Calculated properties

crystal; space group; system; theory; remark; result
Pt4AgTiCu4; Pmmm; -; LDA; -; N(E) within ~0.2 eV of E_F 0.516 states/eV per atom
intermetallic TaAl; #221; -; GGA-PBEsol; -; N(E) within ~0.2 eV of E_F 0.923 states/eV per atom
intermetallic Zr5W4; #139; in the unit cell of Nb5W4; GGA-PBEsol; -; N(E) within ~0.2 eV of E_F 1.249 states/eV per atom
cuprous phosphide (Cu3P); #194; -; LDA; -; N(E) within ~0.2 eV of E_F 0.078 states/eV per atom
NbAuAl2; P4/mmm; -; LDA; -; "N(E) within ~0.2 eV of E_F 0.368 states/eV per atom; average v_F 5.054 10⁵ m/s"
intermetallic ZrAu; #129; -; GGA-PBEsol; -; "N(E) within ~0.2 eV of E_F 0.522 states/eV per atom; average v_F 4.859 10⁵ m/s; intraband plasma frequency ω_p (isotropic average) 4.553 eV; ab-plane unscreened plasma frequency 4.748 eV; bare c-axis plasma frequency ω_p,c 4.136 eV; ρ × λ (directional average) 13.03 10⁻¹⁶ Ω m²"
monoclinic tantalum ditelluride; #12; at p = 3 GPa; BEEF-vdW; -; N(E) within ~0.2 eV of E_F 0.365 states/eV per atom
intermetallic Ti3Ir2Pt(101); #123; thickness t = 11.1 Å; r²SCAN; -; N(E) within ~0.2 eV of E_F 0.773 states/eV per atom
intermetallic CoCuAl3; #107; -; GGA-PBEsol; -; N(E) within ~0.2 eV of E_F 0.407 states/eV per atom
intermetallic MoPtGa; #65; uniaxial strain ε = +2% along [100]; MS-PBEl; -; N(E) within ~0.2 eV of E_F 0.600 states/eV per atom
VTiSiC3; P3m1; +3.6% shear strain between [11-20] and [1-100]; HSE; -; "N(E) within ~0.2 eV of E_F 0.250 states/eV per atom; E(ε) − E(0) 5.400 meV atom⁻¹; shear stress component 4.188 GPa"
CeOF; P63/mmc; -; GGA-PBEsol; doubtful; N(E) within ~0.2 eV of E_F 2.764 states/eV per atom
AlB2-type magnesium diboride; #191; -; r²SCAN; -; "N(E) within ~0.2 eV of E_F 0.218 states/eV per atom; average v_F 8.712 10⁵ m/s"
full-Heusler Mn2TiSi; -; -; PBEsol+SOC; -; "N(E) within ~0.2 eV of E_F 0.751 states/eV per atom; highest spin magnetic moment among all atomic sites 1.139 μ_B; maximum absolute local orbital moment 0.023 μ_B"
ScZr4TaSi4 (scandium zirconium tantalum silicide); #83; -; GGA-PBEsol; -; "N(E) within ~0.2 eV of E_F 0.802 states/eV per atom; Hill-averaged shear modulus G_H 95.29 GPa; aggregate Young's modulus Y (VRH) 234.6 GPa; single-crystal elastic constant C11 278.2 GPa; single-crystal elastic constant C12 81.15 GPa; single-crystal elastic constant C13 95.87 GPa"
Pd5CdP (palladium cadmium phosphide); #123; in the unit cell of Pd5GaP; r²SCAN; -; N(E) within ~0.2 eV of E_F 0.310 states/eV per atom
intermetallic Mn4FePd3; #47; in the unit cell of Mn4FeNi3; BEEF-vdW; -; "N(E) within ~0.2 eV of E_F 0.887 states/eV per atom; spin polarization near the Fermi level 10.09 %; highest spin magnetic moment among all atomic sites 3.584 μ_B"
YHfPt4Al2; P-6m2; -; HSE; -; N(E) within ~0.2 eV of E_F 0.478 states/eV per atom
Ti2Sn; P63/mmc; -; LDA; -; N(E) within ~0.2 eV of E_F 0.590 states/eV per atom
AGSe (AgGaSe2); #166; in the unit cell of AgInSe2; rMS-RPBEl; -; "N(E) within ~0.2 eV of E_F 0.308 states/eV per atom; average v_F 4.207 10⁵ m/s"
intermetallic Cu2GaAl2; #164; -; optB88-vdW; -; N(E) within ~0.2 eV of E_F 0.326 states/eV per atom
intermetallic Sr2AgHg; #38; -; TPSS; -; "N(E) within ~0.2 eV of E_F 0.669 states/eV per atom; average v_F 4.341 10⁵ m/s"
MgAu5As (magnesium gold arsenide); #123; in the unit cell of MgPt5As; MN15-L; doubtful; N(E) within ~0.2 eV of E_F 0.249 states/eV per atom
Co4Al3Ge; Pmmm; -3% uniaxial strain along [001], other dimensions held; WC; -; "N(E) within ~0.2 eV of E_F 0.590 states/eV per atom; spin polarization near the Fermi level 34.81 %; highest spin magnetic moment among all atomic sites 0.372 μ_B; E(ε) − E(0) 12.04 meV atom⁻¹; uniaxial tensile stress (negative in compression) -11.31 GPa"
Pt3Se4Te2; #156; at p = 1 GPa; rVV10; -; N(E) within ~0.2 eV of E_F 0.349 states/eV per atom
CaFe2BiO6 (calcium iron bismuth oxide); #146; in the ferromagnetic phase; GGA-PBEsol; -; "N(E) within ~0.2 eV of E_F 0.441 states/eV per atom; spin polarization near the Fermi level -53.96 %; highest spin magnetic moment among all atomic sites 2.763 μ_B"
Sr2AgZn; P4/mmm; -; HSE; -; N(E) within ~0.2 eV of E_F 0.641 states/eV per atom
La6Ga2NO; Fm-3m; -; GGA-PBEsol; doubtful; N(E) within ~0.2 eV of E_F 0.532 states/eV per atom
intermetallic MoRuCo2; #139; in the unit cell of TaRuCo2; GGA-PBEsol; -; "N(E) within ~0.2 eV of E_F 1.238 states/eV per atom; average v_F 2.457 10⁵ m/s; spin polarization near the Fermi level 9.57 %; highest spin magnetic moment among all atomic sites 0.100 μ_B"
MoWSi4 (molybdenum tungsten silicide); #65; -; rev-vdW-DF2; -; N(E) within ~0.2 eV of E_F 0.087 states/eV per atom
intermetallic MgIrRhAl; #216; (001)-plane biaxial strain: +2%; WC; -; "N(E) within ~0.2 eV of E_F 0.278 states/eV per atom; average v_F 8.936 10⁵ m/s"
VCu2Ge (vanadium copper germanide); #139; [110] axis strained by +2%, remaining dimensions unchanged; r²SCAN; -; "N(E) within ~0.2 eV of E_F 0.827 states/eV per atom; average v_F 3.502 10⁵ m/s; E(ε) − E(0) 4.614 meV atom⁻¹; uniaxial tensile stress (negative in compression) 5.858 GPa"